Calculated properties

Task: estimate the r2SCAN result for BaLa5Ga3 (P1).
Answer: volume 33.7 Å³ per atom